compound & symmetry & method & effective hole mass in the layer plane [m_0] & m*$_{DOS}$,h [m_0] & valence-band effective DOS at room temperature [cm^-3] & energy separation to the next valence band of the same spin [eV] & energy separation between the spin-up and spin-down valence-band maxima [eV] \\
\hline
chromium oxybromide (CrOBr) & Pmmn, No. 59 & r²SCAN+U+rVV10 & 0.88 & 0.92 & 2.2e+19 & 0.39 & 0.96 \\
copper(II) iodate (Cu(IO$_3$)$_2$) & P2$_1$/m, No. 11 & r²SCAN+rVV10 & 4.8 & 5.2 & 3e+20 & 0.09 & 0.41 \\
NiFeCl$_6$ & C2/m, No. 12 & r²SCAN+U+rVV10 & 1.2 & 1.4 & 4.4e+19 & 0.66 & 0.37 \\
BiMo$_2$O$_7$(O$_3$) & P2$_1$/m, No. 11 & r²SCAN+rVV10 & 18 & 9.8 & 7.8e+20 & 0.00 & 0.80 \\